Computed values

tetragonal SrS2(001)/cubic BaSnO3(110), lattice match 4
functional: r2SCAN+rVV10
W_sep: 1.19 J/m²
shortest interfacial contact distance: 2.44 Å
interfacial dipole energy: 1.34 eV

ScSiSe3 in #148, 300 K
functional: r2SCAN+rVV10
median v_g of heat-carrying phonons along the κ_max direction: 2.2 km/s
median heat-carrier lifetime in the most thermally conductive direction: 22 ps

B2CS in #122
functional: DFT-LDA
average volume per atom: 8.6 Å³/atom

Nb2V3Zn in #38
functional: DFT-LDA
remark: doubtful: it includes the strain energy of another functional's geometry
ΔH_mix relative to V5Zn (Cmmm) and Nb5Zn (Cmmm): 54.29 meV/atom